- K3PmSb2Te6 in C2/m: HSE (remark: 4f levels left out) computed minimum vertical gap between the valence and conduction bands 2.13 eV, computed band gap including spin-orbit coupling 1.81 eV, computed Eg^dir (with SOC) 2.01 eV